* Pt₂Ni₃Sn₄ (space group No. 156): DFT-PBEsol unit cell volume (Z = 1) 154.9 Å³
* ZrSe₂ (space group No. 137): DFT-PBE volume of the conventional unit cell 145.4 Å³, number of atoms in the cell 6
* NbNiTl (space group No. 216): r2SCAN+rVV10 volume of the conventional unit cell (12 atoms) 213.8 Å³
* Y₂AgAu₃Al₄ (space group No. 115): DFT-r2SCAN unit cell volume 194.9 Å³, number of atoms in the cell 10, volume per atom 19.49 Å³
* Nb₂AlC (space group No. 166): DFT-PBEsol unit-cell volume (hexagonal axes, 12 atoms) 174.8 Å³
* Nd₂Mn₃Ge₃Si₂ (space group No. 72): DFT-PBE unit cell volume 697.2 Å³, number of atoms in the cell 40
* antifluorite Li2Te (space group Fm-3m): DFT-r2SCAN conventional cell volume 276.3 Å³, number of atoms in the cell 12
* AgNiCo₃O₈ (space group No. 166): DFT-r2SCAN volume of the unit cell (hexagonal axes, Z = 3) 446.2 Å³, volume per atom 11.44 Å³
* NbSbO₅ (space group No. 9): r2SCAN+rVV10 cell volume V 325.9 Å³, number of formula units Z 4
* RbTlMg3Te4 (space group P2): r2SCAN+rVV10 cell volume V 308.7 Å³, number of formula units Z 1
* tetragonal FeSi₂: r2SCAN+rVV10 unit-cell volume 36.57 Å³, number of formula units Z 1, volume per atom 12.19 Å³
* SnGe9 (space group P21): DFT-r2SCAN cell volume V 480.4 Å³, number of atoms in the cell 20
* HfSeTe (space group P-3m1): BEEF-vdW cell volume 179.1 Å³, number of atoms in the cell 6
* Ti₂VC₂ (space group No. 166): PET-OMat-S (machine-learned potential) unit-cell volume (hexagonal axes, 15 atoms) 172.2 Å³, volume per atom 11.48 Å³
* KInSb₄ (space group No. 62): DFT-r2SCAN unit cell volume 862.6 Å³, number of atoms in the cell 24, volume per atom 35.94 Å³
* Rb₃AuTe (space group No. 63): r2SCAN+rVV10 volume of the unit cell (20 atoms) 861.4 Å³